[r2SCAN] Sm₃SbO₇ (space group Cmcm, #63): ν of the strongest IR band = 267 cm^-1, absolute infrared intensity of the most intense band = 1219 km/mol, sum of IR intensities = 9135 km/mol, ω_LO,max = 718 cm^-1
[r2SCAN+rVV10 and HSE06] CuTa₂F₁₂ (space group P1̄, #2): ν of the strongest IR band = 573 cm^-1, absolute infrared intensity of the most intense band = 857 km/mol, sum of IR intensities = 4215 km/mol, ω_LO,max = 746 cm^-1
[r2SCAN and PBEsol+U] MnTiVSe₂S₂ (space group Cm, #8): ν of the strongest IR band = 267 cm^-1, absolute infrared intensity of the most intense band = 767 km/mol, sum of IR intensities = 2945 km/mol, ω_LO,max = 392 cm^-1
[r2SCAN+U and PBEsol+U] CuFe2InSe4 (space group I-42m): ν of the strongest IR band = 203 cm^-1, absolute infrared intensity of the most intense band = 391 km/mol, sum of IR intensities = 1211 km/mol, ω_LO,max = 241 cm^-1
[r2SCAN+U and HSE06] Sr₄FeSbO₈ (space group Cmmm, #65): ν of the strongest IR band = 345 cm^-1, absolute infrared intensity of the most intense band = 2254 km/mol, sum of IR intensities = 10765 km/mol, ω_LO,max = 757 cm^-1
[r2SCAN] TlF₃ (space group Pnma, #62): ν of the strongest IR band = 421 cm^-1, absolute infrared intensity of the most intense band = 209 km/mol, sum of IR intensities = 1071 km/mol, ω_LO,max = 516 cm^-1
[r2SCAN] CaSO4 (space group P6422): ν of the strongest IR band = 1101 cm^-1, absolute infrared intensity of the most intense band = 1391 km/mol, sum of IR intensities = 3536 km/mol, ω_LO,max = 1231 cm^-1
[r2SCAN] NiAs-type BaO (space group P63/mmc): ν of the strongest IR band = 206 cm^-1, absolute infrared intensity of the most intense band = 826 km/mol, sum of IR intensities = 1392 km/mol, ω_LO,max = 427 cm^-1; vs experiment: BaO (cubic, Fm-3m): zone-centre LO phonon = 425 cm⁻¹